We ran r2SCAN on iron iridium germanide (Fe6IrGe) (space group P4/mmm) and found that its energy above hull (E_hull) is 50 meV atom⁻¹, its E_coh per atom is 4.95 eV per atom, its DOS at the Fermi level is 0.62 per eV per atom, its γ_bare is 11.60 mJ/(mol K²), its theoretical density is 9.91 g cm⁻³ and its formation energy per atom including spin-orbit coupling is -0.071 eV per atom.

We ran PBEsol+DMFT on the (010) surface plane of intermetallic Ti4CoAl3 (space group Cm) (4.5 Å film) and found that its electronic heat capacity coefficient is 63.040 mJ/(mol K²).

We ran r2SCAN on lanthanum rhodium copper phosphide (LaRhCuP2) (space group I-4m2) and found that its energy above hull (E_hull) is 60 meV atom⁻¹, its E_coh per atom is 4.99 eV per atom, its DOS at the Fermi level is 0.30 per eV per atom, its γ_bare is 3.55 mJ/(mol K²) and its theoretical density is 7.34 g cm⁻³.

We ran r²SCAN+rVV10 on La6AsS5 (space group C2/m) and found that its energy above hull (E_hull) is 1 meV atom⁻¹, its E_coh per atom is 6.02 eV per atom, its DOS at the Fermi level is 0.48 per eV per atom, its γ_bare is 13.7 mJ/(mol K²) and its theoretical density is 5.70 g cm⁻³.

When amorphous Si0.54Al0.24Y0.22O1.64N0.086 is calculated with r²SCAN+rVV10 (remark: a learned potential made the glass), the phonon entropy at 300 K is 1.85 k_B per atom and the zero-point energy is 92.8 meV atom⁻¹.

We ran r2SCAN on half-Heusler RhTiSb (space group F-43m) and found that its phonon entropy at 50 K is 6.6 J/(mol K), its phonon entropy at 100 K is 26.4 J/(mol K), its phonon entropy at 200 K is 64.5 J/(mol K), its phonon entropy at 298 K is 91.2 J/(mol K), its phonon entropy at 600 K is 141.6 J/(mol K) and its phonon entropy at 1000 K is 179.4 J/(mol K).

We ran r2SCAN on intermetallic RuPt2Al4 (space group R-3m) and found that its energy above hull (E_hull) is 0.0 meV atom⁻¹, its E_coh per atom is 5.60 eV per atom, its DOS at the Fermi level is 0.24 per eV per atom, its γ_bare is 4.06 mJ/(mol K²), its theoretical density is 9.43 g cm⁻³ and its formation energy per atom including spin-orbit coupling is -1.013 eV per atom.

When Ni8SnGe (space group C2/m) is calculated with PBEsol+DMFT, the electronic heat capacity coefficient is 34.79 mJ/(mol K²).

When nickel iron telluride (Ni2FeTe2) (space group P21/m) is calculated with r2SCAN, the energy above hull (E_hull) is 63 meV atom⁻¹, the E_coh per atom is 3.82 eV per atom, the DOS at the Fermi level is 0.44 per eV per atom, the γ_bare is 5.15 mJ/(mol K²), the theoretical density is 7.84 g cm⁻³ and the formation energy per atom including spin-orbit coupling is -0.106 eV per atom.

When intermetallic Mg4Sn2Bi (space group P21/m) is calculated with r2SCAN, the energy above hull (E_hull) is 163 meV atom⁻¹, the E_coh per atom is 2.33 eV per atom, the DOS at the Fermi level is 0.41 per eV per atom, the γ_bare is 6.79 mJ/(mol K²), the theoretical density is 5.20 g cm⁻³ and the formation energy per atom including spin-orbit coupling is -0.090 eV per atom.

We ran r2SCAN on Bi2GdO4Br (space group P4/mmm) and found that its phonon entropy at 50 K is 30.4 J/(mol K), its phonon entropy at 100 K is 81.6 J/(mol K), its phonon entropy at 200 K is 167.2 J/(mol K), its phonon entropy at 298 K is 231.2 J/(mol K), its phonon entropy at 600 K is 360.0 J/(mol K) and its phonon entropy at 1000 K is 459.2 J/(mol K).

When D023 ZnCu3 is calculated with r2SCAN, the energy above hull (E_hull) is 0.0 meV atom⁻¹, the E_coh per atom is 3.37 eV per atom, the DOS at the Fermi level is 0.24 per eV per atom, the γ_bare is 2.24 mJ/(mol K²) and the theoretical density is 8.93 g cm⁻³.

When monoclinic MnCuO2 is calculated with harmonic phonons (r²SCAN, with PBEsol+U's Born charges), the r2SCAN ratio of the top to the bottom of the first phonon gap (1 if gapless) is 1, the E_ZPE (r2SCAN) is 62.8 meV atom⁻¹, the r²SCAN-calculated S_vib at 298 K is 87.2 J/(mol K) and the harmonic heat capacity C_V at 298 K (r2SCAN) is 77.6 J/(mol K).

We ran r2SCAN on intermetallic Mg2Ga3 (space group P4/mbm) and found that its energy above hull (E_hull) is 59 meV atom⁻¹, its E_coh per atom is 2.49 eV per atom, its DOS at the Fermi level is 0.33 per eV per atom, its γ_bare is 3.90 mJ/(mol K²) and its theoretical density is 4.52 g cm⁻³.

We ran r²SCAN+U on barium nickel tin oxide (Ba3NiSn2O9) (space group P-3m1) and found that its phonon entropy at 50 K is 24 J/(mol K), its phonon entropy at 100 K is 98 J/(mol K), its phonon entropy at 200 K is 250 J/(mol K), its phonon entropy at 298 K is 369 J/(mol K), its phonon entropy at 600 K is 609 J/(mol K) and its phonon entropy at 1000 K is 795 J/(mol K).

When intermetallic Zr3ZnAl2 (space group P4/mmm) is calculated with r2SCAN, the energy above hull (E_hull) is 74 meV atom⁻¹, the E_coh per atom is 4.70 eV per atom, the DOS at the Fermi level is 0.93 per eV per atom, the γ_bare is 13.14 mJ/(mol K²) and the theoretical density is 5.75 g cm⁻³.

We ran PBEsol+DMFT on zirconium vanadium carbide (ZrV3C4) (space group Pm-3m) and found that its electronic heat capacity coefficient is 11.984 mJ/(mol K²).

When PtAl with 2/12 of the Pt sublattice occupied by Ni and 2/12 of the Al sublattice by Ga is calculated with r2SCAN, the volume change on formation from the elements is -8.21 %, the enthalpy of formation from the elements is -0.968 eV/atom and the energy with respect to the most stable combination of other phases is 0.024 eV/atom.

When In2Ba2As2P (space group C2/m) is calculated with r²SCAN+rVV10, the energy above hull (E_hull) is 70 meV atom⁻¹, the E_coh per atom is 3.67 eV per atom, the DOS at the Fermi level is 0.34 per eV per atom, the γ_bare is 5.60 mJ/(mol K²) and the theoretical density is 5.31 g cm⁻³.

We ran r2SCAN on Sc2ZrCo2 (space group P4/mbm) and found that its energy above hull (E_hull) is 153 meV atom⁻¹, its E_coh per atom is 4.76 eV per atom, its DOS at the Fermi level is 0.79 per eV per atom, its γ_bare is 9.30 mJ/(mol K²) and its theoretical density is 5.53 g cm⁻³.

We ran r2SCAN on AgZnGa (space group C2/m) and found that its energy above hull (E_hull) is 84 meV atom⁻¹, its E_coh per atom is 2.34 eV per atom, its DOS at the Fermi level is 0.29 per eV per atom, its γ_bare is 2.04 mJ/(mol K²) and its theoretical density is 7.83 g cm⁻³.

We ran r2SCAN on inverse Heusler AlNiMn2 and found that its energy above hull (E_hull) is 32 meV atom⁻¹, its E_coh per atom is 3.99 eV per atom, its DOS at the Fermi level is 0.49 per eV per atom, its γ_bare is 4.64 mJ/(mol K²) and its theoretical density is 6.31 g cm⁻³.

We ran PET-OMAD-S (machine-learned potential) on IrSbAs (space group P21/c) and found that its lowest zone-center optical phonon frequency (negative if imaginary) is 79.50 cm^-1, its orientation-averaged linear thermal expansion coefficient α_L(300 K) is 6.662 ppm/K, its Grüneisen parameter at 300 K is 1.393, its heat capacity C_p at 300 K is 70.98 J/(mol K) and its 298.15 K entropy is 96.60 J/(mol K).

When Li2PbGeS4 (space group I-42m) is calculated with PBEsol, harmonic, at constant volume, the vibrational heat capacity at 298 K from PBEsol harmonic phonon calculations is 177.6 J/(mol K).